[DFT (r2SCAN)] KPbB5O9 [P21/c]: electron mass 19° off the ab-plane normal = 1.3 m_e, effective electron mass in the b direction = 1.6 m_e, electron effective mass at 19° from the a axis = 7.7 m_e